Simulation summary

compound	symmetry	functional	result
MnSmCsSe3	No. 63	r2SCAN+rVV10	unit-cell volume 744.7 Å³; number of atoms in the cell 24; volume per atom 31.03 Å³
CuTaO3	C2/m	DFT (r2SCAN)	volume of the conventional unit cell 549.6 Å³; number of atoms in the cell 40
Cd3Hg7AgGdTe4Se8	No. 1	r2SCAN+rVV10	volume of the unit cell (24 atoms) 743.3 Å³
AlRbS2	No. 15	PET-MAD-S 1.6 (machine-learned potential)	unit cell volume (Z = 4) 458.1 Å³; volume per atom 28.63 Å³
WMo2N	No. 194	DFT-PBEsol	unit-cell volume (Z = 2) 103.7 Å³
Pt2YBa	No. 38	DFT (r2SCAN)	conventional cell volume (Z = 2) 212.4 Å³; volume per atom 26.55 Å³
Hf3N4	No. 55	DFT (r2SCAN)	unit cell volume (14 atoms) 165.9 Å³
Th4TiGe4MoN14	No. 81	hybrid DFT (HSE06)	unit cell volume (24 atoms) 340.1 Å³